D019 Co<sub>3</sub>W, 300 K
functional: DFT-r2SCAN
remark: metallic, and in good metals electrons carry most of the heat; the lattice part leaves out scattering by electrons, so may be too high
lattice thermal conductivity (a): 17 W/(m K)
lattice thermal conductivity (b): 17 W/(m K)
lattice thermal conductivity (c): 22 W/(m K)